Calculated properties

Within r2SCAN, Co2FePdSe6 (space group R3) is found to have an energy above hull of 115 meV/atom, a cohesive energy of 3.59 eV/atom, a states at Fermi level of 0.55 per eV per atom, an unenhanced Sommerfeld coefficient of 13.0 mJ/(mol K²) and a density of 6.99 g/cm³.